Simulation summary

## ZrBa4O6 (R-3c), (10-11) facet, O termination above Zr, from the bulk band edges
hybrid DFT (HSE06) results
E_vac − E_CBM: 1.20 eV

## lanthanum copper oxysulfide (LaCuOS) (P4/nmm), (100) facet, LaCuOS termination above LaCuOS, from the bulk band edges
DFT (r2SCAN) results
E_vac − E_CBM: 1.85 eV

## CrLiSe2, (11-20) slab, thickness ≈ 7 Å, indexed as {110} in the underlying cubic cell, Na substituted for the outermost Li
hybrid DFT (HSE06) results
remark: doubtful
E_vac − E_CBM: 4.04 eV

## orthorhombic barium titanate, (010) facet, a half-occupied layer of O termination above BaTiO, from the bulk band edges
DFT (r2SCAN) results
E_vac − E_CBM: 3.54 eV
observed: BaTiO3 (P4mm): surface electron affinity = 3.82 eV